Calculated properties

At the r²SCAN level, Ca2MnSi2 in C2/m shows a volume of the unit cell (20 atoms) of 431.8 Å³.

According to PET-OMat-S (machine-learned potential), RbCdSbCl$_6$ in P312 has a volume of the unit cell of 309.3 Å³ and a number of formula units Z of 1.

According to SCAN, RuO2 in P42/mnm has a unit-cell volume (Z = 2) of 62.76 Å³.

At the PET-OMat-S (machine-learned potential) level, NbMnC in I-4m2 shows a unit-cell volume of 151.3 Å³ and a number of atoms in the cell of 12.

At the PET-OMAD-S (machine-learned potential) level, Ga$_2$AlP$_3$ in Imm2 shows a cell volume V of 242.8 Å³ and a number of formula units Z of 2.

At the PBE+D3 level, Zn2SSe in P3m1 shows a unit cell volume of 84.56 Å³ and a number of formula units Z of 1.

At the r²SCAN level, La$_3$NiPt$_3$ in Imm2 shows a cell volume V (14 atoms) of 330.0 Å³.

According to r2SCAN+U, LiV$_7$O$_{16}$ in Pm has a unit cell volume (Z = 1) of 273.1 Å³ and a volume per atom of 11.38 Å³.

At the SevenNet-0+D3(BJ) (machine-learned potential) level, GaAlN2 in P3m1 shows a volume of the unit cell of 43.75 Å³, a number of formula units Z of 1 and a volume per atom of 10.94 Å³.

At the r²SCAN level, RbMnCrTe2 in I-4m2 shows a cell volume of 301.2 Å³, a number of atoms in the cell of 10 and a volume per atom of 30.12 Å³.

According to MACE-MPA-0 (machine-learned potential), AlB3NP3 in Pm has a volume of the unit cell (8 atoms) of 93.92 Å³.

At the rev-vdW-DF2 level, nickel(II) chloride in C2/m (remark: not the ground state) shows a cell volume (6 atoms) of 116.9 Å³.

According to r2SCAN+rVV10, CsTl$_2$SeF in P2$_1$/m has a unit cell volume of 309.9 Å³, a number of formula units Z of 2 and a volume per atom of 30.99 Å³.

According to GGA-PBE, Rb$_2$KCrF$_6$ in Fm-3m has a unit cell volume (Z = 4) of 720.4 Å³.

According to PET-OMat-S (machine-learned potential), Nb3MoN4 in P-6m2 has a volume of the unit cell of 85.62 Å³ and a number of formula units Z of 1.

According to DFT-LDA, LaBi$_2$As in C2/m has a unit-cell volume (Z = 2) of 215.9 Å³.

According to GGA-PBEsol, Pt6Ni5Si in Cmmm has a volume of the conventional unit cell of 309.3 Å³, a number of formula units Z of 2 and a volume per atom of 12.89 Å³.

According to r2SCAN+rVV10, Ba$_2$Sn$_2$Bi in Cmmm has a unit cell volume of 361.8 Å³ and a number of atoms in the cell of 10.

According to r²SCAN, ordered Zr$_2$BeGe$_3$Te$_{0.5}$S$_{0.5}$ in P4mm has a volume of the unit cell (14 atoms) of 248.5 Å³ and a volume per atom of 17.75 Å³.

According to PET-OMAD-S (machine-learned potential), Sb2Ga2P3As in P3m1 has a unit cell volume of 204.1 Å³ and a number of formula units Z of 1.

At the rigid-ion Morse (force field) level, cubic BTO shows a cell volume V of 64.12 Å³ and a number of formula units Z of 1.

At the GGA-PBEsol level, ScZr$_7$ in Immm shows a volume of the conventional unit cell (16 atoms) of 359.8 Å³ and a volume per atom of 22.49 Å³.

At the r²SCAN level, Sb$_2$O$_2$(CO$_3$) in Pc shows a conventional cell volume of 218.6 Å³ and a number of atoms in the cell of 16.

According to HSE, NbAu$_4$ in I4/m has a volume of the unit cell (10 atoms) of 173.0 Å³.

According to PET-OMAD-S (machine-learned potential), GaB$_2$NSb$_2$ in P3m1 has a unit cell volume (6 atoms) of 95.59 Å³.

According to HSE06+D3, TlOH in Pnma has a cell volume V (Z = 4) of 203.8 Å³.

According to r2SCAN+SOC, Sn$_2$HgBi$_2$ in P4/mbm has a cell volume (10 atoms) of 307.1 Å³.

According to r²SCAN, Mg4Cu3Si2 in P312 has a unit-cell volume of 420.9 Å³, a number of formula units Z of 3 and a volume per atom of 15.59 Å³.

According to GGA-PBEsol, TiHfCN in P4/mmm has a volume of the unit cell of 43.40 Å³ and a number of formula units Z of 1.

According to HSE, Nb$_3$WRh$_4$Ni$_8$ in I4/mmm has a unit cell volume (32 atoms) of 405.7 Å³ and a volume per atom of 12.68 Å³.

According to GGA-PBEsol, RbTlO in P4/nmm has a unit cell volume (Z = 2) of 184.9 Å³.

According to r²SCAN, Ti$_4$MoAl$_3$ in I4/mmm has a volume of the conventional unit cell of 255.1 Å³ and a number of formula units Z of 2.